PBEsol predicts that Tl4AuDy5 (space group P4/mmm) (remark: 4f moments left out) has a magnetic moment per formula unit of 0.00 μB.
r²SCAN predicts that Th2CeO6 (space group I4/mmm) has a total magnetic moment of 0.00 μB per formula unit.